DFT results

C12H11AgF3N3O3S2 in P-1 | r²SCAN+rVV10 | mean Bader atomic volume of fluorine 15.4 Å3
Zr3AlC2 MAX phase in No. 194, chromium on the aluminum site, 1 out of 6 | r²SCAN+rVV10 | energy of substitution 2.03 eV
K6Zn3F14 in No. 143 | r2SCAN meta-GGA | E_form -2.58 eV/atom
CuMg2AlSe4 in No. 31 | r²SCAN+rVV10 | bulk modulus 60 GPa
LaCuGa2Al4 in No. 123 | r2SCAN meta-GGA | ρλ figure of merit along the worst transport axis 29.6 ×10⁻¹⁶ Ω m²
BaPm2PtO5 in No. 127 | r2SCAN meta-GGA | effective mass of electrons 0.77 m₀
I4/mcm RbN3(112)/Pnnm FeSe2(101) | r²SCAN+rVV10 | work of separation (WoS) 0.448 J m⁻² | shortest interatomic distance across the interface 1.99 Å | interface dipole potential step ΔV -2.04 eV
Y4Mg3Ni in No. 123 | r2SCAN meta-GGA | imaginary dielectric function ε_2 (interband only) at 3 eV 10 | imaginary dielectric function ε_2 (interband only) at 5 eV 5.5
CaF2-type nickel disilicide, +0.75% isotropic strain within the (001) plane | r2SCAN meta-GGA | ρ 4.874 g/cc | mean nearest-neighbour distance 2.334 Å | shortest Ni–X distance (X in the first shell) 2.334 Å | longest center-to-vertex distance in the Ni coordination polyhedron 2.334 Å | out-of-plane strain normal to (001) -1.152 %; vs lab value: unstrained NiSi2 (cubic, Fm-3m): density = 4.8 g/cm³ (calculated from X-ray lattice constants)
Nb4SnC2 in No. 63 | r²SCAN, for the best-conducting or the mean polarisation (remark: above a zero of ε1 at 1.40 eV that is too damped to count) | lowest plasmon energy ħω_p (highest-conductivity or averaged polarization) 19.85 eV
TiTeSe in P3m1 | r²SCAN+rVV10 | sliding energy barrier 2.86 meV/Å² | interlayer sliding barrier (at the harder gap if there are two) 2.86 meV/Å²
LaV3O9 in No. 11, nitrogen on the oxygen site, 4f site at (0.39, 0.59, 0.56) | r²SCAN with HSE06 band edges (remark: further charges may be stable) | zero-phonon line energy E_ZPL for capture of an electron by the defect with charge 0 2.39 eV | Franck-Condon shift d_FC for capture of an electron by a center of charge 0 0.80 eV | mean phonon energy of the q → q − 1 electron-capture transition with q = 0 69 meV | Huang–Rhys factor (lower bound) for electron capture in the 0 charge state 11.6 | classical nonradiative multiphonon (NMP) barrier for electron capture in charge state 0 0.78 eV | emission peak energy for radiative electron capture in charge state 0 1.59 eV